First-principles data

crystal  space group  method  remark  ΔE vs. I4/mmm order [meV per atom]
Ba₄SbTe₂I  P2, monoclinic  PBEsol  doubtful: it relaxed to a cell whose proportions differ from the given one's by over 8%  -1.587